[DFT (r2SCAN)] triclinic V2O(PO4) [P-1]: cell volume V (16 atoms) = 162.1 Å³
[DFT (r2SCAN)] tetragonal Cu5C2S [I4/mmm]: cell volume V = 409.3 Å³, number of formula units Z = 4
[hybrid DFT (HSE06)] orthorhombic Re2P [Pnma]: cell volume V = 161.4 Å³, number of atoms in the cell = 12
[r2SCAN+rVV10] tetragonal Cu3Be2B3Te8 [P-4]: cell volume V (Z = 1) = 347.0 Å³, volume per atom = 21.69 Å³
[PBE+D3] cubic AuSn2 [Fm-3m]: cell volume V = 302.9 Å³, number of formula units Z = 4
[DFT-PBEsol] trigonal RbNaZn2As2 [P-3m1]: cell volume V = 146.1 Å³, number of formula units Z = 1
[DFT (r2SCAN)] monoclinic ordered Ta0.5Nb0.5As0.5P0.5 [Cm]: cell volume V = 266.4 Å³, number of atoms in the cell = 16
[PET-OMAD-S (machine-learned potential)] cubic ScPb3S4 [Pm-3m]: cell volume V (8 atoms) = 189.7 Å³, volume per atom = 23.71 Å³